Calculated properties

We ran r2SCAN+D4 on CdBi (C2/m) and found that its ρ_calc is 9.28 g cm⁻³ and its electronic density of states at the Fermi level N(EF) is 0.26 per eV per atom. We ran DFT (r2SCAN) on Sm2CdSb4 (P-4m2) and found that its ρ_calc is 7.38 g cm⁻³, its energy above the lowest-energy combination of other phases is 22 meV atom⁻¹ and its electronic density of states at the Fermi level N(EF) is 0.30 per eV per atom. When a-Ge–As–Se (13 at.% Ge, 38 at.% As and 49 at.% Se) is calculated with r2SCAN+rVV10 (remark: a learned potential made the glass), the volumetric mass density is 4.417 g cm⁻³, the Young's modulus E is 17.278 GPa, the mean coordination number is 2.643, the average nearest-neighbor bond length is 2.428 Å and the ΔEf is -0.065 eV atom⁻¹. We ran DFT (r2SCAN) on Li3AlP2 (Cmce) and found that its ρ_calc is 1.86 g cm⁻³ and its atomisation energy per atom is 3.38 eV atom⁻¹. As measured, Li3AlP2 (orthorhombic) has a density of 1.9 g/cm³. When amorphous Si67La23Al10 oxynitride with 29% N is calculated with r2SCAN+rVV10 (remark: a learned potential made the glass), the volumetric mass density is 3.714 g cm⁻³, the Young's modulus E is 108.498 GPa, the average cation CN is 4.750, the average nearest-neighbor bond length is 1.994 Å and the ΔEf is -2.600 eV atom⁻¹. When C3H9F6N3O2V2 (P2221) is calculated with r2SCAN+U+rVV10, the ρ_calc is 2.26 g cm⁻³. When LaLu2In3 (P4/mmm) is calculated with DFT (PBEsol), the ρ_calc is 8.971 g cm⁻³, the nearest-neighbor distance averaged over all atoms is 3.183 Å, the lattice constant a is 3.684 Å, the cell length c is 11.37 Å and the ⟨d⟩ from the Lu site to its 8 NNs is 3.146 Å. When ZnTiN2 (zinc titanium nitride) (P21/c) (no spin) is calculated with DFT (r2SCAN), the ρ_calc is 5.15 g cm⁻³ and the atomisation energy per atom is 4.98 eV atom⁻¹. We ran DFT (PBEsol) on AgPdH3 (P63/mmc) and found that its ρ_calc is 7.712 g cm⁻³, its nearest-neighbor distance averaged over all atoms is 1.899 Å, its lattice constant a is 4.533 Å, its cell length c is 5.260 Å and its ⟨d⟩ from the Ag site to its 6 NNs is 2.267 Å. We ran DFT (r2SCAN) on LiNiPdSb (P4/nmm) and found that its ρ_calc is 8.44 g cm⁻³, its energy above the lowest-energy combination of other phases is 36 meV atom⁻¹, its atomisation energy per atom is 3.65 eV atom⁻¹ and its electronic density of states at the Fermi level N(EF) is 0.45 per eV per atom. When ordered Ge0.8Sn0.2O (I4) is calculated with DFT (r2SCAN), the ρ_calc is 5.239 g cm⁻³, the nearest-neighbor distance averaged over all atoms is 1.923 Å, the lattice constant a is 8.056 Å, the cell length c is 4.779 Å and the ⟨d⟩ from the Ge site to its 6 NNs is 2.473 Å. When Nb2CBi2 (P-3m1) is calculated with DFT (r2SCAN), the ρ_calc is 9.63 g cm⁻³, the atomisation energy per atom is 5.33 eV atom⁻¹ and the electronic density of states at the Fermi level N(EF) is 0.45 per eV per atom. We ran r2SCAN+rVV10 on CuInAlTe4 (P21/m) and found that its ρ_calc is 5.64 g cm⁻³, its energy above the lowest-energy combination of other phases is 30 meV atom⁻¹, its atomisation energy per atom is 3.29 eV atom⁻¹ and its electronic density of states at the Fermi level N(EF) is 0.06 per eV per atom. We ran DFT (r2SCAN) on W3ReO12 (I4mm) and found that its ρ_calc is 6.995 g cm⁻³, its lattice constant a is 7.545 Å and its cell length c is 7.755 Å. When amorphous zirconium titanium oxide (Ti/(Zr+Ti) = 0.36) is calculated with r2SCAN+rVV10 (remark: a learned potential made the glass), the density d is 4.98 g cm⁻³. We ran r2SCAN+U+rVV10 on MnInO(AsO4) (P21/c) and found that its ρ_calc is 5.34 g cm⁻³ and its energy above the lowest-energy combination of other phases is 7 meV atom⁻¹. We ran r2SCAN+rVV10 on Tl2Cd3Te4 (P-4m2) and found that its ρ_calc is 6.77 g cm⁻³, its energy above the lowest-energy combination of other phases is 36 meV atom⁻¹ and its atomisation energy per atom is 2.50 eV atom⁻¹. We ran DFT (r2SCAN) on MnFeGa2 (P-1) and found that its ρ_calc is 7.29 g cm⁻³, its energy above the lowest-energy combination of other phases is 68 meV atom⁻¹, its atomisation energy per atom is 3.51 eV atom⁻¹ and its electronic density of states at the Fermi level N(EF) is 0.40 per eV per atom. When AgPdZr2F11 (C2/m) is calculated with DFT (r2SCAN), the ρ_calc is 4.32 g cm⁻³, the energy above the lowest-energy combination of other phases is 22 meV atom⁻¹ and the atomisation energy per atom is 4.99 eV atom⁻¹. When amorphous Sn64Ga27Mg9 oxide is calculated with r2SCAN+rVV10 (remark: a learned potential made the glass), the density d is 6.06 g cm⁻³. We ran DFT (r2SCAN) on CoPd7 (I4/mmm) and found that its ρ_calc is 11.4 g cm⁻³. When CaPd (Pm-3m) is calculated with BEEF-vdW, the ρ_calc is 5.34 g cm⁻³ and the electronic density of states at the Fermi level N(EF) is 0.39 per eV per atom. When Ba4CuScHf2O9Se (P4/nmm) is calculated with DFT (r2SCAN), the ρ_calc is 7.10 g cm⁻³, the energy above the lowest-energy combination of other phases is 1 meV atom⁻¹ and the atomisation energy per atom is 6.37 eV atom⁻¹. When SrGa2GeN4 (P3121) is calculated with DFT (r2SCAN), the ρ_calc is 5.79 g cm⁻³, the energy above the lowest-energy combination of other phases is 79 meV atom⁻¹ and the atomisation energy per atom is 4.43 eV atom⁻¹. We ran r2SCAN+rVV10 on a-ZnSnGaOx (Zn:Sn:Ga = 41:32:27) (remark: a learned potential made the glass) and found that its density d is 5.88 g cm⁻³. We ran r2SCAN+D4 on tetragonal scheelite BiVO4 (I41/a) and found that its ρ_calc is 7.12 g cm⁻³ and its energy above the lowest-energy combination of other phases is -68 meV atom⁻¹. When BiVO4 (pucherite, Pbcn) is measured, the density is 6.57 g/cm³. When ScGeNO2 (Imma) is calculated with hybrid DFT (HSE06), the ρ_calc is 5.454 g cm⁻³, the nearest-neighbor distance averaged over all atoms is 1.949 Å, the lattice constant a is 5.190 Å, the unit-cell parameter b is 7.347 Å, the cell length c is 5.225 Å and the ⟨d⟩ from the Ge site to its 6 NNs is 1.918 Å. We ran DFT (r2SCAN) on Be2Ta3N4 (P63/mmc) and found that its ρ_calc is 12.20 g cm⁻³, its energy above the lowest-energy combination of other phases is 237 meV atom⁻¹, its atomisation energy per atom is 6.63 eV atom⁻¹ and its electronic density of states at the Fermi level N(EF) is 0.31 per eV per atom. We ran DFT (r2SCAN) on Ag4AlGa (P321) and found that its ρ_calc is 8.807 g cm⁻³, its nearest-neighbor distance averaged over all atoms is 2.754 Å, its average distance between Al and its 11 nearest neighbours is 2.804 Å and its average distance between Ga and its 11 nearest neighbours is 2.817 Å. When Sn4SbSe7 (P-3m1) is calculated with r2SCAN+rVV10, the ρ_calc is 6.02 g cm⁻³, the energy above the lowest-energy combination of other phases is 40 meV atom⁻¹, the atomisation energy per atom is 3.35 eV atom⁻¹ and the electronic density of states at the Fermi level N(EF) is 0.49 per eV per atom. When Ti3WSSe7 (Pm) is calculated with r2SCAN+rVV10, the ρ_calc is 5.854 g cm⁻³, the nearest-neighbor distance averaged over all atoms is 2.514 Å, the lattice constant a is 5.943 Å, the unit-cell parameter b is 3.400 Å, the cell length c is 12.81 Å and the angle β between the conventional lattice vectors a and c is 90.08 deg. When a-Si-Ti-O-N (cation ratio Si:Ti = 94:6, N/(N+O) = 0.28) is calculated with a learned potential, the volumetric mass density is 2.549 g cm⁻³, the number density of atoms is 75.017 atoms/nm³ and the average cation coordination is 4.028.